Calculated properties

* trigonal hafnium iridium antimonide Hf6IrSb2 (space group P31m), In atom occupying a Sb lattice site, substitution level 1/6: SevenNet-0 (machine-learned potential) substitution energy 0.98 eV
* monoclinic manganese platinum selenide MnPtSe4 (space group C2/m), Cr atom occupying a Mn lattice site, substitution level 1/6: HSE06 (remark: not the ground state; doubtful: it includes the strain energy of another functional's geometry) substitution energy -0.47 eV
* hexagonal Mg2Cu3Ga intermetallic (space group P6_3/mmc), Li atom occupying a Ga lattice site, substitution level 1/6: HSE06 (remark: doubtful: it includes the strain energy of another functional's geometry) substitution energy 0.91 eV
* rhombohedral iron oxide Fe2O3 (space group R-3c), Co atom occupying a Fe lattice site, substitution level 1/16: N12 (remark: doubtful: it includes the strain energy of another functional's geometry) substitution energy 5.83 eV